Computed values

According to DFT-r2SCAN, AgZnAsS4 (I-4) has a cell volume V of 304.8 Å³, a number of atoms in the cell of 14 and a volume per atom of 21.77 Å³.
According to BEEF-vdW, LiLaP (P63/mmc) has a unit cell volume (Z = 2) of 125.9 Å³ and a volume per atom of 20.98 Å³.
At the DFT-PBEsol level, potassium silver gold sulfide (K2AgAuS2) (C2/c) shows a unit cell volume (24 atoms) of 655.7 Å³.
According to DFT-r2SCAN, TiNbO3(PO4) (Pc) has a cell volume V (Z = 2) of 228.2 Å³.
According to DFT-PBEsol, gold gallium tin selenide (AuGaSnSe4) (I-4) has a unit-cell volume (Z = 2) of 358.9 Å³.
According to r²SCAN+rVV10, brucite-type H2CoO2 has a volume of the unit cell of 38.04 Å³, a number of formula units Z of 1 and a volume per atom of 7.608 Å³.
At the EAM (force field) level, intermetallic TaPd (P4/nmm) (remark: doubtful: it relaxed to a cell whose proportions differ from the given one's by over 8%) shows a unit cell volume (4 atoms) of 68.58 Å³ and a volume per atom of 17.14 Å³.
According to DFT-PBEsol, AgAu2In (F-43m) has a cell volume V of 286.1 Å³ and a number of atoms in the cell of 16.
At the r²SCAN+U level, copper gold oxide (Cu31AuO48) (R3) shows a volume of the unit cell (hexagonal axes) of 2287 Å³, a number of atoms in the cell of 240 and a volume per atom of 9.530 Å³.
According to r²SCAN+U, Fe3V(PO4)4 (Pm) has a cell volume (Z = 1) of 277.0 Å³.
According to PET-OMat-S+D3(BJ) (machine-learned potential), intermetallic CsLi5Bi2 (P3m1) has a unit-cell volume of 213.0 Å³, a number of formula units Z of 1 and a volume per atom of 26.62 Å³.
According to r²SCAN+D3(BJ), C16H28CuN2O2 (C2/c) (remark: doubtful: the cell isn't fully relaxed) has a unit cell volume of 1686 Å³, a number of formula units Z of 4 and a volume per atom of 8.602 Å³.
According to DFT-r2SCAN, niobium nitride (NbN) (Cmcm) has a volume of the unit cell (8 atoms) of 86.70 Å³.
According to r²SCAN+rVV10, Ta8CoTe (P4/nmm) has a unit cell volume (20 atoms) of 368.4 Å³.
According to DFT-PBEsol, intermetallic Rh4AuIn3 (P4/mmm) has a unit cell volume (Z = 1) of 127.9 Å³.
According to DFT-HSE06, BaAgAuSiTe3Se (P1) has a volume of the conventional unit cell of 254.2 Å³ and a number of formula units Z of 1.
At the DFT-r2SCAN level, calcium nickel nitride (Ca8NiN2) (C2/m) shows a unit-cell volume (Z = 2) of 599.7 Å³.
At the DFT-PBEsol level, GaBAs2 (R3m) shows a conventional cell volume (hexagonal axes, 24 atoms) of 431.3 Å³ and a volume per atom of 17.97 Å³.
At the SevenNet-0 (machine-learned potential) level, intermetallic Ta2Ti4SnPb (C2) shows a cell volume (32 atoms) of 593.4 Å³.
At the SevenNet-0 (machine-learned potential) level, intermetallic ZrPt2Zn (P4/mmm) shows a unit cell volume of 66.72 Å³ and a number of atoms in the cell of 4.
According to PET-OMAD-S (machine-learned potential), lanthanum rhodium silicide (LaRh2Si2) (I4/mmm) has a volume of the unit cell of 171.3 Å³ and a number of atoms in the cell of 10.
At the DFT-PBE level, yttrium scandium nitride (YSc2N3) (P-3m1) shows a unit cell volume (Z = 1) of 75.30 Å³ and a volume per atom of 12.55 Å³.
According to DFT-PBE, SrPbSn2O6 (Amm2) has a unit-cell volume (20 atoms) of 280.3 Å³.
According to PBEsol+D3(BJ), Sb2Te3 (R-3m) has a unit-cell volume (hexagonal axes, 15 atoms) of 445.1 Å³ and a volume per atom of 29.67 Å³.
At the DFT-r2SCAN level, intermetallic BaMgIn (P4/nmm) shows a unit cell volume of 206.9 Å³, a number of atoms in the cell of 6 and a volume per atom of 34.49 Å³.
At the WC level, Rb5Cl4I (I4/mmm) shows a unit-cell volume of 768.9 Å³, a number of formula units Z of 2 and a volume per atom of 38.44 Å³.
According to PET-OMAD-S (machine-learned potential), calcium boride (CaB6) (Pm-3m) has a conventional cell volume of 70.35 Å³ and a number of atoms in the cell of 7.
According to DFT-PBEsol, Cs6OPo2 (P-3m1) has a cell volume of 383.1 Å³ and a number of formula units Z of 1.
At the r²SCAN+U level, nickel scandium rhodium oxide (NiScRhO5) (P-1) shows a unit cell volume (16 atoms) of 174.7 Å³ and a volume per atom of 10.92 Å³.
At the PET-OMat-S+D3(BJ) (machine-learned potential) level, Ga4SiGeTe2 (I-4) shows a unit cell volume (16 atoms) of 418.8 Å³.
According to DFT-HSE06, BeZnSiGeAs4 (I-4) has a unit cell volume (Z = 2) of 330.7 Å³.
At the DFT-r2SCAN level, PbSe (Pm-3m) shows a cell volume (Z = 1) of 53.47 Å³ and a volume per atom of 26.74 Å³.